| compound | space group | functional | compression modulus [GPa] |
|---|---|---|---|
| ordered W2.5Mo0.5Cr2 | No. 123 | r²SCAN | 291 |